Computed values

P-type transport in orthorhombic BaNi2P4 was studied in HSE06+SOC, where its 900 K Seebeck coefficient when doped to 1e+18 carriers per cubic centimeter equals 18 μV/K, its 900 K Seebeck coefficient when doped to 1e+19 carriers per cubic centimeter equals 18 μV/K, its 900 K Seebeck coefficient when doped to 1e+20 carriers per cubic centimeter equals 18 μV/K and its 900 K Seebeck coefficient when doped to 1e+21 carriers per cubic centimeter equals 18 μV/K.
Within r2SCAN+SOC, electrons in K3Na2LiTeO6 [Cc] is found to have a 900 K Seebeck coefficient when doped to 1e+18 carriers per cubic centimeter of -539 μV/K, a 900 K Seebeck coefficient when doped to 1e+19 carriers per cubic centimeter of -343 μV/K and a 900 K Seebeck coefficient when doped to 1e+20 carriers per cubic centimeter of -160 μV/K.
Within r2SCAN+SOC, p-type transport in monoclinic Ga6 O14 Sr5 [P21/c] (remark: The holes are so heavy that they may hop rather than move in bands, which the calculation assumes) is found to have a 900 K Seebeck coefficient when doped to 1e+18 carriers per cubic centimeter of 811 μV/K, a 900 K Seebeck coefficient when doped to 1e+19 carriers per cubic centimeter of 613 μV/K, a 900 K Seebeck coefficient when doped to 1e+20 carriers per cubic centimeter of 414 μV/K and a 900 K Seebeck coefficient when doped to 1e+21 carriers per cubic centimeter of 216 μV/K.
Electrons in Al2SbAs [P-4m2] was studied in r2SCAN+SOC, where its 900 K Seebeck coefficient when doped to 1e+18 carriers per cubic centimeter equals -480 μV/K, its 900 K Seebeck coefficient when doped to 1e+19 carriers per cubic centimeter equals -300 μV/K and its 900 K Seebeck coefficient when doped to 1e+20 carriers per cubic centimeter equals -162 μV/K.
Negative charge carriers (e⁻) in rhombohedral Al1 In1 Se6 Zn3 [R3] was studied in HSE06+SOC, where its 900 K Seebeck coefficient when doped to 1e+18 carriers per cubic centimeter equals -423 μV/K, its 900 K Seebeck coefficient when doped to 1e+19 carriers per cubic centimeter equals -232 μV/K and its 900 K Seebeck coefficient when doped to 1e+20 carriers per cubic centimeter equals -88 μV/K.
P-type transport in rhombohedral Al1 Ga1 O3 [R32] was studied in r2SCAN+SOC, where its 900 K Seebeck coefficient when doped to 1e+18 carriers per cubic centimeter equals 876 μV/K, its 900 K Seebeck coefficient when doped to 1e+19 carriers per cubic centimeter equals 678 μV/K, its 900 K Seebeck coefficient when doped to 1e+20 carriers per cubic centimeter equals 480 μV/K and its 900 K Seebeck coefficient when doped to 1e+21 carriers per cubic centimeter equals 283 μV/K.
P-type transport in tetragonal Cu4 Sn2 Sr1 [I4/mcm] was studied in r2SCAN+SOC (remark: The undoped crystal's own electrons and holes change the coefficient by 10 μV/K or more up to 10²¹ per cm³ at 300 K, up to 10²¹ at 600 K and up to 10²¹ at 900 K, and the second set's often at heavier doping and lower temperature too. Those values, of which some even have their sign reversed, hang on the overlap, and on giving electrons and holes the same relaxation time. r2SCAN can close a real gap), where its 900 K Seebeck coefficient when doped to 1e+18 carriers per cubic centimeter equals -4 μV/K, its 900 K Seebeck coefficient when doped to 1e+19 carriers per cubic centimeter equals -4 μV/K, its 900 K Seebeck coefficient when doped to 1e+20 carriers per cubic centimeter equals -4 μV/K and its 900 K Seebeck coefficient when doped to 1e+21 carriers per cubic centimeter equals -8 μV/K.
Electrons in LiNbO3-type ZnSnO3 [R3c] was studied in r2SCAN+SOC, where its 900 K Seebeck coefficient when doped to 1e+18 carriers per cubic centimeter equals -447 μV/K, its 900 K Seebeck coefficient when doped to 1e+19 carriers per cubic centimeter equals -254 μV/K and its 900 K Seebeck coefficient when doped to 1e+20 carriers per cubic centimeter equals -96 μV/K.